Simulation summary

L12 AuPd3
functional: r²SCAN
volume of the conventional unit cell (4 atoms): 62.43 Å³